* HfZrSn2S8 [Cm]: optB88-vdW hole mass (harmonic mean over directions) 0.916 m_e
* dreyerite (BiVO4), Sn incorporated on the Bi sublattice: r2SCAN with HSE06 band edges transition level above valence band (+1/-1) 2.30 eV, transition level below conduction band (+1/-1) 1.44 eV